Calculated properties

## cubic CaLaAgAl (No. 216)
r2SCAN results
unscreened plasma energy of free electrons: 3.96 eV
lowest plasmon: 11.27 eV
plasmonic quality −ε1/ε2 at 633 nm: 0.03
sunlight absorbed by an opaque piece: 44 %
daylight through a 10 nm film: 24 %
mean interband ε2 from 800 to 2500 nm: 23

## tetragonal ordered CdSn0.5Ge0.5P2 (No. 82), +3.6% (100) biaxial strain
PBEsol results
calculated smallest direct gap: 0.248 eV

## Zr3V4Fe2 (P-1)
r2SCAN results
remark: metallic, and in good metals electrons carry most of the heat
bulk over shear modulus: 2.57
longitudinal sound speed: 5.18 km/s
transverse sound speed: 2.62 km/s
mean sound speed: 2.94 km/s
Debye temperature: 347 K
minimum lattice thermal conductivity: 0.91 W/(m K)

## wurtzite GaN (P63mc), Zr on Ga's site
HSE06 results
net spin moment (charge +1): 0 μB

## chalcopyrite NaPN2
r2SCAN results
bulk over shear modulus: 1.54
longitudinal sound speed: 9.16 km/s
transverse sound speed: 5.41 km/s
mean sound speed: 5.99 km/s
Debye temperature: 808 K
minimum lattice thermal conductivity: 2.3 W/(m K)

## orthorhombic LaMgNiAl (No. 36)
r2SCAN results
plasma frequency: 2.73 eV
rms Fermi velocity: 4.01 ×10⁵ m/s
resistivity times mean free path: 27.6 ×10⁻¹⁶ Ω m²
lowest plasma frequency: 2.53 eV
highest plasma frequency: 2.89 eV
resistivity times mean free path along best axis: 24.9 ×10⁻¹⁶ Ω m²

## ZrNb3C2P2 (P3m1)
HSE12s+SOC results
volume: 13.8 Å³ per atom

## orthorhombic Ta3V2W (No. 65)
r2SCAN results
volume: 16.4 Å³ per atom

## Sr2Au3P (Fmmm)
r2SCAN results
calculated band gap: 0.00 eV

## ZnAl2O4 spinel (No. 227), point defect Al_Zn
HSE06 results
transition level above valence band (+1/0): 5.92 eV
transition level below conduction band (+1/0): 0.07 eV

## AlB2-type MnB2, [1-100]–[0001] shear strain: +2.25%
PBEsol results
density of states within about 0.4 eV of the Fermi level: 0.272 states/eV per atom
energy relative to the unstrained cell: 1.801 meV/atom
shear stress: 3.460 GPa

## Fr2CuCr4O14·2H2O (P-1)
r2SCAN+U results
nearest neighbours (O–H): 0.98 Å
nearest neighbours (Cr–O): 1.58 Å
nearest neighbours (Cu–O): 1.94 Å
nearest neighbours (Fr–O): 3.06 Å

## Na2PdO2 (Immm), Ca on Na's site
r2SCAN with HSE06 band edges results
remark: further charges may be stable
unpaired electrons (charge +1): 0.00
unpaired electrons (charge 0): 1

## monoclinic YSc3S6 (No. 11)
r2SCAN results
bulk over shear modulus: 2.00
longitudinal sound speed: 6.35 km/s
transverse sound speed: 3.48 km/s
mean sound speed: 3.88 km/s
Debye temperature: 423 K
minimum lattice thermal conductivity: 0.99 W/(m K)

## trigonal Cu2ScInO4 (No. 164), self-localized electron
r2SCAN results
remark: no self-trapped carrier was found
trapping energy: 0.00 eV

## monoclinic NaPr2OsO6 (No. 14)
r2SCAN results
rms displacement at 298 K (Os, a): 0.060 Å
rms displacement at 298 K (Os, b): 0.058 Å
rms displacement at 298 K (Os, c): 0.059 Å
rms displacement at 298 K (O, a): 0.087 Å
rms displacement at 298 K (O, b): 0.083 Å
rms displacement at 298 K (O, c): 0.088 Å

## orthorhombic NiAuGa (No. 63)
r2SCAN results
states at Fermi level with spin-orbit coupling: 0.41 per eV per atom

## cubic Sr2YbReO6 (No. 225), (110) face, 2 O termination above Sr2YbReO2
r2SCAN results
moment within spheres of topmost atoms (Yb): 0.45 μB
moment within spheres of topmost atoms (Re): 0.37 μB

## orthorhombic Sr3Ni6Sb4As2 (No. 71)
r2SCAN results
plasma frequency: 3.77 eV
rms Fermi velocity: 4.71 ×10⁵ m/s
resistivity times mean free path: 17.3 ×10⁻¹⁶ Ω m²
lowest plasma frequency: 2.60 eV
highest plasma frequency: 4.51 eV
resistivity times mean free path along best axis: 13.0 ×10⁻¹⁶ Ω m²

## hexagonal ordered ScTe0.5Se0.5 (No. 194), (11-20) face, film thickness 7.8 Å
PBEsol results
work function: 3.46 eV

## tetragonal ZrVBi (No. 139)
HSE12s results
lowest optical phonon at the zone centre (negative if imaginary): 66.29 cm⁻¹

## triclinic C12H14O2S (No. 2)
r2SCAN+rVV10 results
electron density of states mass: 6.2 m_e
effective density of conduction states at 300 K: 3.9e+20 per cm³
distance to the next conduction band: 0.16 eV
hole mass: 6.2 m_e
hole density of states mass: 7.2 m_e
effective density of valence states at 300 K: 4.8e+20 per cm³

## hexagonal Mn4AuGeN2 (No. 187)
HSE06 results
calculated band gap: 0.00 eV

## orthorhombic MgZr2Ta (No. 47)
r2SCAN results
plasma frequency: 4.33 eV
rms Fermi velocity: 3.61 ×10⁵ m/s
resistivity times mean free path: 10.5 ×10⁻¹⁶ Ω m²
lowest plasma frequency: 3.32 eV
highest plasma frequency: 5.26 eV
resistivity times mean free path along best axis: 7.02 ×10⁻¹⁶ Ω m²

## tetragonal Ta2Ru (No. 139), (105) face
r2SCAN results
work function: 4.05 eV

## monoclinic Ni2Rh6Ga (No. 15)
r2SCAN results
energy of formation: -0.10 eV per atom

## K4Ta3NbO12 (Im-3m), neutral K vacancy, 40-atom cell, from the pure elements
r2SCAN results
defect formation energy: 4.90 eV

## tetragonal In3P2Sb (No. 119), pressurized to 1 GPa
PBEsol+D3(BJ) results
calculated band gap: 0.00 eV

## PoSe3 (Im-3m), (001) surface, 11.7 Å film
WC results
remark: doubtful
density of states within about 0.2 eV of the Fermi level: 0.517 states/eV per atom

## I4/mmm Cs2HgO2(110) on F-43m GaAs(110)
r2SCAN+rVV10 with HSE06 band edges results
valence offset (film less substrate): -1.35 eV
conduction offset (film less substrate): 0.748 eV

## orthorhombic TlSbO4 (No. 65)
SOGGA results
remark: without LO-TO splitting
top optical phonon: 701 cm⁻¹

## IrTe2/single-layer PdSe2
r2SCAN+rVV10 results
unrelaxed work of separation: 0.342 J/m²
spacing: 3.08 Å
work function of the contact: 5.14 eV